Q: What does DFT (r2SCAN) give for Mg₅Y₃ (Cmmm)?
A: The modulus of rigidity is 27.2 GPa, the tensile modulus is 67.3 GPa, the Poisson's ratio is 0.24, the density ρ is 3.04 g/cm^3, the bulk modulus is 42.5 GPa and the universal anisotropy index A^U is 2.2.

Q: What does DFT (r2SCAN) give for β-NaFeO2-type MgN₂Sn?
A: The modulus of rigidity is 66.6 GPa and the tensile modulus is 171 GPa.

Q: What does r2SCAN+rVV10 give for SeTeW (P2₁/m)?
A: The modulus of rigidity is 26 GPa and the tensile modulus is 64 GPa.

Task: estimate the DFT (r2SCAN) result for CuInNi₂ (I4/mmm).
Answer: modulus of rigidity 58.9 GPa, tensile modulus 158 GPa, Poisson's ratio 0.34, density ρ 9.51 g/cm^3, bulk modulus 162 GPa and universal anisotropy index A^U 1.5